Simulation summary

Co3Pt12Cu (P4/mmm) by DFT-r2SCAN -> electric field gradient V$_{zz}$ at Cu 0.17 ×10²¹ V/m², Cu-site field-gradient asymmetry parameter 0.00, Cu quadrupolar coupling constant C$_Q$ (absolute value) 0.889 MHz, highest Cu NQR frequency 0.445 MHz
Bi$_2$Sb$_2$TeSe$_5$S$_2$ (Cm, monoclinic) by r2SCAN+rVV10 -> cell volume per atom 28 Å^3/atom